Computed values

r2SCAN+U run on trigonal CuMnAsO6 in P-31c finished: calculated band gap = 0.00 eV
HSE06 run on La5TiIn2N2 in I4/mmm finished: calculated band gap = 0.00 eV
HSE06 run on monoclinic Bi2WO6 in C2/m, under biaxial strain of -3% in the (100) plane finished: calculated band gap = 3.03 eV
HSE06 run on tetragonal Ru2PtPd in P4/mmm finished: calculated band gap = 0.00 eV
r2SCAN+D3(BJ)-ATM run on orthorhombic CCl2F3I in Cmce, +2.4% uniaxial deformation along [001], cell otherwise fixed finished: calculated band gap = 2.46 eV
HSE06 run on Sr3AlP3 in Cmce finished: calculated band gap = 1.79 eV
HSE06 run on tetragonal ScCoNiB2 in I-4m2 finished: calculated band gap = 0.00 eV
HSE06 run on monoclinic HfZr2Sn4Sb2 in C2 finished: calculated band gap = 0.00 eV
PBEsol run on trigonal K2Mg2Si2O7 in P-31m, external pressure of 4.5 GPa finished: calculated band gap = 5.36 eV
PBEsol run on orthorhombic LaYNi2Ge4 in Amm2, under biaxial strain of -0.75% in the (001) plane finished: calculated band gap = 0.00 eV
r2SCAN+rVV10 run on trigonal NaCdPuCl6 in P-31c finished: calculated band gap = 1.14 eV
HSE06 run on hexagonal V2AlN in P6_3/mmc finished: calculated band gap = 0.00 eV